DFT results

crystal & space group & theory & result \\
\hline
AgLuSe$_{2}$ & P-3m1, trigonal & DFT (r2SCAN) & unit cell volume (Z = 1) 92.96 Å³; volume per atom 23.24 Å³ \\
Ag$_{3}$Cu$_{3}$Sn$_{2}$ & R3m, rhombohedral & DFT-PBE & unit cell volume (hexagonal axes, Z = 3) 415.0 Å³; volume per atom 17.29 Å³ \\
BaS6 & C2/c & DFT (LDA) & unit cell volume 668.9 Å³; number of atoms in the cell 28 \\
MnRbScSe$_{3}$ & Cmcm, orthorhombic & r2SCAN+rVV10 & unit cell volume 634.3 Å³; number of atoms in the cell 24 \\